DFT results

r²SCAN+U gives MnP3O9 (space group Cc) a hydrostatic pressure coefficient of the energy gap of -19.0 meV/GPa, a calculated V(dE_g/dV) of 0.96 eV, a calculated logarithmic volume derivative of the minimum direct bandgap of 1.69 eV, a slope of ln(magnetic moment) vs. ln(volume) of 0.06 and a bulk modulus B of 50.8 GPa.
r²SCAN gives a-FeNbCoB (atomic ratio Fe:Nb:Co:B = 75:10:8:7) (remark: a learned potential made the glass) a dens. of 7.797 g/cm^3, an average atomic coordination of 12.466, a mean nearest-neighbour bond distance of 2.583 angstrom and a ΔEf of 0.103 eV/atom.
r²SCAN predicts that Ba3Pd9SbP2 (space group P-3m1) has a CIELAB lightness L* of 67, a CIELAB a* of -4, a CIELAB b* (+ yellow, − blue) of 0.00 and a C*ab of 4.
r²SCAN gives Pb2HfO6 (space group P42/mnm) a basal-plane hole effective mass of 1.9 m₀ and a c-axis hole effective mass of 2.2 m₀.
HSE06+BSE gives BaMoO4 (space group I41/a) (at the lattice parameters of PbMoO4) a ground-state direct-exciton binding energy of 1.701 eV, an energy of the lowest optically active exciton of 4.084 eV and an index of refraction at 589 nm (excitons included) of 2.029.
r²SCAN gives Hf2ZrNi4As4 (space group Pm) (evaluated at temperature T = 300 K) a frequency ω at which the normalized cumulative κL reaches 50% of 50 1/cm and a frequency ω at which the normalized cumulative κL reaches 90% of 100 1/cm.
r²SCAN gives Nb2FeAu (space group P4/mmm) a Vzz at the Nb nucleus of -1.14 ×10²¹ V/m², a Nb NQCC (absolute value) of 8.80 MHz, a highest-frequency Nb NQR line of 1.45 MHz, a Vzz at the Fe nucleus of -0.82 ×10²¹ V/m² and an EFG asymmetry parameter η at the Fe site of 0.01.
PBEsol+DMFT predicts that Mo2P3 (space group P-6m2) (biaxial ε∥ = +0.75%, (0001) plane) has a largest screened d-shell local moment in the paramagnetic phase of 0.036 Bohr magnetons, a max. d-shell μ_inst of 1.730 Bohr magnetons and a QP mass enhancement of 1.087.
r²SCAN gives the LaMnNiGe2(103) surface (space group I-4m2) (outermost layer a half layer of Mn, subsurface Ge) a work function of 3.6 eV.
r²SCAN predicts that W3CrB3 (space group Cmcm) has a ΔHf of -0.3 eV/atom.
r²SCAN gives β-TeO3 (remark: without LO-TO splitting) an ω_max(Γ) of 847 1/cm.
BEEF-vdW predicts that neutral fluorine in an interstitial position (F_i) in Sc2IrBiO8 (space group Cmmm) (24-atom host supercell, chemical potentials taken from the elemental phases) (remark: not the ground state; doubtful: it includes the strain energy of another functional's geometry) has a formation energy E_f of -0.4 eV.